{"formula": "tetragonal Zn2OS", "sg": "I-42d, no. 122", "case": "valence-band holes", "xc": "r²SCAN with spin–orbit coupling", "thermoelectric power (TEP) at 600 K with doping of 1e+18 per cubic centimetre [μV K⁻¹]": 699, "thermoelectric power (TEP) at 600 K with doping of 1e+19 per cubic centimetre [μV K⁻¹]": 501, "thermoelectric power (TEP) at 600 K with doping of 1e+20 per cubic centimetre [μV K⁻¹]": 311, "thermoelectric power (TEP) at 600 K with doping of 1e+21 per cubic centimetre [μV K⁻¹]": 159}